{"compound": "MgCuAs", "space_group": "P4/nmm", "system": "electrons", "method": "r2SCAN+SOC", "remark": "The undoped crystal's own electrons and holes change the coefficient by 10 μV/K or more up to 10¹⁹ per cm³ at 300 K, up to 10²⁰ at 600 K and up to 10²⁰ at 900 K, and the second set's often at heavier doping and lower temperature too. Those values, of which some even have their sign reversed, hang on the gap, and on giving electrons and holes the same relaxation time. r2SCAN usually makes a gap too narrow. HSE06 gives these bands a gap of 0.16 eV", "peak relaxation-time-normalized power factor at 600 K with S at least 100 μV K⁻¹ in absolute value [×10¹⁰ W/(m K² s)]": 25}
{"compound": "CdZnGe₂As₄", "space_group": "I4̄, no. 82", "system": "electrons as charge carriers", "method": "HSE06+SOC", "maximum power factor per unit relaxation time (PF/τ) at room temperature [×10¹⁰ W/(m K² s)]": 3.1, "maximum power factor per unit relaxation time (PF/τ) at 600 K [×10¹⁰ W/(m K² s)]": 11, "maximum power factor per unit relaxation time (PF/τ) at 900 K [×10¹⁰ W/(m K² s)]": 25}